Fe4RhIr (space group C2/m) by DFT-r2SCAN => average volume per atom 12.9 Å3/atom
Zr5Hg3 (space group P4/mmm) by DFT-r2SCAN => ε2 at 3 eV excluding the intraband (Drude) term 15, ε2 at 5 eV excluding the intraband (Drude) term 8.4
Li2ZnAsS4 (space group I-42m) by PET-OMAD-S (machine-learned potential) => lowest zone-centre optic mode frequency (negative when imaginary) 78.97 cm-1
BaSr2TeO6 (space group R-3) by r2SCAN + spin-orbit coupling => valence-band spin splitting 0.00 meV, linear-in-k valence-band spin-splitting parameter 0.00 eV Å, spin splitting ΔCB 0.00 meV, spin-splitting coefficient α for conduction electrons 0.00 eV Å
VPd5Pt5 (space group P1) by DFT-r2SCAN => average volume per atom 14.9 Å3/atom
KMoBr6 (space group C2/c) by r2SCAN+U+rVV10 => density of states at the Fermi level 0.088 per eV per atom
Y2Rh2ZnAl (space group Ibam) by DFT-r2SCAN => single-crystal elastic constant C44 38.0 GPa, single-crystal elastic constant C55 21.9 GPa, single-crystal elastic constant C66 36.8 GPa
RbSc2OTe2 (space group P4/mmm) by DFT-r2SCAN => E_form -2.04 eV per atom